Calculated properties

According to r²SCAN, HfZr3Bi2 (Cmmm) has an unscreened intraband plasma energy of 3.14 eV, a minimum principal-axis bare plasma energy ħω_p,min of 2.59 eV, an energy of the lowest-lying plasmon of 17.35 eV, a LSPR quality factor −ε′/ε″ (λ = 633 nm) of 0.02, a solar absorptivity of the opaque material of 44 % and a T_vis of a 10 nm film of 24 %.